First-principles data

When a (111) slab of NbRb₂Cl₆ (Fm3̄m) (thickness t = 5.7 Å) is calculated with r²SCAN, the mean distance to the closest neighbouring atom is 2.638 Å, the height difference between the highest and lowest nuclei in the film is 2.792 Å and the min. internuclear distance is 2.422 Å.

We ran r²SCAN on Ca2(SO4)(OH)2 (C2/c) and found that its abs(C_Q) for H is 0.295 MHz, its max. NQR freq. (H) is 0.223 MHz, its principal EFG component V_zz at the S site is -1.03 ×10²¹ V/m², its asymmetry parameter of the electric field gradient at S is 0.77, its abs(C_Q) for S is 1.73 MHz and its max. NQR freq. (S) is 0.945 MHz.

We ran r2SCAN+rVV10 on BiSnSr₄O (Cmcm) and found that its magnetic moment is 0.0 μB per atom.

We ran HSE on Sc₆Mg₂O (Fm3̄m) (at a pressure of 3 GPa) and found that its density of states within about 0.2 eV of the Fermi energy is 0.685 states/eV per atom.

When Nd2Zn15Ge2 (R-3m) is calculated with r²SCAN, the stiffness coefficient c11 is 134 GPa, the stiffness coefficient c12 is 65.4 GPa, the stiffness coefficient c13 is 51.4 GPa, the stiffness coefficient c33 is 186 GPa, the stiffness coefficient c44 is 61.7 GPa and the stiffness coefficient c14 is 3.3 GPa.

When PtU₂Si₂ (C2/m) is calculated with r²SCAN, the electronic density of states N(E_F) with SO coupling is 0.89 per eV per atom.

When C₁₀H₁₀O₅Pb (P1̄) is calculated with r2SCAN+rVV10, the principal EFG component V_zz at the Pb site is -8.53 ×10²¹ V/m² and the asymmetry parameter of the electric field gradient at Pb is 0.08.

We ran SOGGA on Pd3TeS4Se (R3) and found that its calculated energy band gap is 0.0 eV.

When Sn₂Cu₄SeSTe₄ (Cm) is calculated with GGA-PBEsol, the calculated energy band gap is 0.0 eV.

We ran r²SCAN on AuCu₁₅Rh₄ (P4/mmm) and found that its mean Rh Bader volume is 15.6 Å3, its mean Cu Bader volume is 11.1 Å3 and its mean Au Bader volume is 17.8 Å3.

When N_S in Ba₄SeS₃ (Cmmm) (Wyck. 2d, x/a = 0, y/b = 0, z/c = 0.5) is calculated with r2SCAN+rVV10 with HSE06 band edges, the zero-phonon line (ZPL) for hole capture at q = -1 is 1.90 eV, the E_rel (h⁺ capture at q = -1) is 0.60 eV, the average phonon energy for hole capture in charge state -1 is 18 meV, the lower bound on the Huang–Rhys factor S for hole capture in charge state -1 is 33.5, the classical hole capture barrier from the configuration coordinate diagram (initial charge -1) is 0.71 eV and the PL peak position for radiative hole capture by the -1 charge state is 1.30 eV.

We ran strained cells' stresses (r2SCAN) on Ag2CdGeTe4 (Pc) (temperature: 600, bands: hse06, carriers: holes, doping: 19) and found that its longitudinal modulus used as AMSET input is 61 GPa.

When spinel Fe₂MnO₄ (Fd3̄m) (temperature: 300, grain: 50) is calculated with r2SCAN+U (remark: without scattering by spins), the largest eigenvalue of κ_lat (r2SCAN+U, phonon BTE, T = 300 K) is 17.48 W/mK, the directionally averaged isotopically pure lattice thermal conductivity κ_lat at room temperature from the Boltzmann transport equation with r²SCAN+U is 17.54 W/mK, the lattice thermal conductivity along the a axis at room temperature from the Boltzmann transport equation with r2SCAN+U is 17.48 W/mK, the lattice thermal conductivity along the b axis at room temperature (BTE, r2SCAN+U) is 17.48 W/mK and the c-axis lattice thermal conductivity at room temperature from the Boltzmann transport equation with r2SCAN+U is 17.48 W/mK.

When IrNb₆Ta (Pm3̄) is calculated with r²SCAN, the principal EFG component V_zz at the Ta site is 0.00 ×10²¹ V/m², the principal EFG component V_zz at the Nb site is 11.5 ×10²¹ V/m², the asymmetry parameter of the electric field gradient at Nb is 0.19, the abs(C_Q) for Nb is 88.8 MHz, the max. NQR freq. (Nb) is 14.8 MHz and the principal EFG component V_zz at the Ir site is 0.00 ×10²¹ V/m².

When AlB2-type CrB₂ (600 K) is calculated with r²SCAN, the median free path ℓ of the phonons that carry heat is 80 nm, the median v_g of heat-carrying phonons is 5.8 km/s and the thermal-conductivity-weighted median phonon lifetime is 15 ps.

We ran r2SCAN+U on InFeBa₂O₅ (Cmc2₁) (300 K) and found that its phonon frequency at 50% of cumulative κ_lat (grain size 100 nm) is 59 cm⁻¹ and its phonon frequency at 90% of cumulative κ_lat (grain size 100 nm) is 185 cm⁻¹.